Simulation summary

Task: estimate the r²SCAN result for AuTcZn2 (P4/mmm) (remark: the magnetic order is undecided).
Answer: largest site-resolved magnetic moment 0.62 μB, μ_0M 0.00 T, abs(P(E_F)) 0.0 % and magnetic energy difference ΔE = E_other − E_FM (lowest-energy other order) -1 meV per magnetic atom

Q: What does a calculation of effective masses (r²SCAN on HSE06+D3's structure, without spin-orbit coupling) give for Br2CLu2 (R-3m)?
A: The hole effective mass in the lightest direction is 1.04 m₀, the m_h* along the heaviest direction is 10.12 m₀, the energy separation to the next band at the valence band maximum is 0.00 eV, the minimum CB to CB+1 separation ΔE_min around the CBM is 3.41 eV and the minimum VB1–VB2 splitting over states near the VBM is 0.00 eV.

Task: estimate the SevenNet-l3i5 (machine-learned potential) result for HfN4NbZr2 (I-4m2).
Answer: softest optical mode frequency at q = 0 (negative if unstable) 106.7 cm^-1

Task: estimate the r²SCAN result for α-NaAlO2 (R-3m) (remark: without LO-TO splitting).
Answer: highest Γ-point phonon frequency 682 cm^-1